Computed values

InNaK2As2 (space group Ibam, no. 72) by HSE06 + spin-orbit coupling → intrinsic σ/τ at 900 K 0.0016 ×10¹⁸ per Ω m s